First-principles data

Y2TiNbSi2 (P-4m2) / PBEsol / frequency of the lowest Γ-point optical mode (negative values denote imaginary frequencies) 126.6 cm⁻¹
La3PtAl3Ge2 (P-62m) / r²SCAN / cell volume per atom 22.8 A^3/atom
CsPbBiI6 (P312) / r2SCAN+rVV10 / n-type DOS effective mass 2.5 m_e / Nc at room temperature 9.9e+19 cm^-3 / energy separation between the two lowest conduction bands 0.08 eV / effective mass of holes 4.6 m_e / valence band DOS mass 5.1 m_e / Nv at room temperature 2.9e+20 cm^-3
VHSeS (R3m) / r2SCAN+rVV10 / magnitude of the S quadrupole coupling constant 5.68 MHz / highest NQR transition frequency for S 2.84 MHz
LaPtBr (P-3m1), wavelength: 530, thickness: 600, diameter: 10, bias: 0.5, gap: HSE06, bands: hse06 / a photodiode's simulation (drift-diffusion, with HSE06's gap and carriers and r2SCAN's spectrum) / photodiode cut-off frequency 0.35 GHz / quantum efficiency η at λ = 530 nm 100 % / bandwidth-efficiency product 0.35 GHz / saturation photocurrent per unit area 41.6 A/cm²
La4OsSi5O18 (P1), ISPIN = 1 / r²SCAN / mass density 4.72 g/cm^3 / cohesive energy 6.55 eV per atom
MoAu2 (Cmcm) / N12 / cell volume per atom 16.6 A^3/atom
CuAl6Si2 (P-62m) / r²SCAN / reflection dip wavelength λ_dip 580 nm / dip reflectance 70 %